Computed values

formula  space group  method  result
U3Ir3Sb4  #220  DFT (r2SCAN)  mean Bader charge (U) 1.60 e; mean Bader charge (Ir) -1.40 e; mean Bader charge (Sb) -0.16 e
MgMn5S8  #119  DFT (r2SCAN)  mean Bader charge (Mg) 1.67 e; mean Bader charge (Mn) 1.34 e; mean Bader charge (S) -1.04 e
Ba2CuUO6  #87  r²SCAN+U  mean Bader charge (Ba) 1.61 e; mean Bader charge (Cu) 1.23 e; mean Bader charge (U) 2.87 e; mean Bader charge (O) -1.22 e
LaMgPH2  #99  DFT (r2SCAN)  mean Bader charge (La) 1.73 e; mean Bader charge (Mg) 1.65 e; mean Bader charge (P) -1.82 e; mean Bader charge (H) -0.78 e
KVO(SO4)2  #19  DFT (r2SCAN)  mean Bader charge (K) 0.92 e; mean Bader charge (V) 2.34 e; mean Bader charge (S) 4.07 e; mean Bader charge (O) -1.27 e
C12H12F4I2N2  #2  r²SCAN+rVV10  mean Bader charge (C) 0.33 e; mean Bader charge (H) 0.03 e; mean Bader charge (N) -1.06 e; mean Bader charge (I) 0.27 e; mean Bader charge (F) -0.69 e
HfTi3Sb2As2  #156  DFT (r2SCAN)  mean Bader charge (Hf) 1.59 e; mean Bader charge (Ti) 1.37 e; mean Bader charge (Sb) -1.18 e; mean Bader charge (As) -1.67 e
La2SnSi  #38  DFT (r2SCAN)  mean Bader charge (La) 1.27 e; mean Bader charge (Sn) -1.19 e; mean Bader charge (Si) -1.34 e